PbCrSeO6 [C2] / DFT (r2SCAN) / sizes of spin moments (with spin-orbit coupling, Cr) 1.61 μB
TlAg2SrF8 [P2/m] / DFT (r2SCAN) / sizes of spin moments (with spin-orbit coupling, Ag) 0.31 μB / net spin moment (with spin-orbit coupling) 0.97 μB per formula unit
Cs2NaPa3S8 [R3m] / r²SCAN+rVV10 / sizes of spin moments (with spin-orbit coupling, Pa) 0.51 μB / net spin moment (with spin-orbit coupling) 1.78 μB per formula unit
Zn2FeTeO6 [P1] / r²SCAN+U / sizes of spin moments (with spin-orbit coupling, Fe) 3.42 μB